Calculated properties

## C16H16Cl2O2Sn (space group Cc)
r2SCAN+rVV10 results
mean Bader basin volume (Sn): 15.7 Å³
mean Bader basin volume (H): 7.0 Å³
mean Bader basin volume (C): 11.1 Å³
mean Bader basin volume (O): 15.7 Å³
mean Bader basin volume (Cl): 30.4 Å³

## C12H12IN3O (space group P-1)
r2SCAN+rVV10 results
mean Bader basin volume (C): 9.8 Å³
mean Bader basin volume (H): 5.9 Å³
mean Bader basin volume (O): 18.5 Å³
mean Bader basin volume (N): 13.2 Å³
mean Bader basin volume (I): 44.6 Å³